Computed values

Crystal  Space group  Method  Result
cubic Cu2 Mg1 O4  Fd-3m, #227  r2SCAN  calculated bandgap 0.60 eV
tetragonal As2 Co1 Cs1 Mn1  P4/mmm, #123  r2SCAN  maximum on-site magnetic moment 3.65 μ_B; saturation magnetisation μ_0M_s 0.00 T; magnitude of the spin polarization at the Fermi level 0.0 %; energy advantage of parallel spin alignment over the best alternative arrangement -294 meV per magnetic atom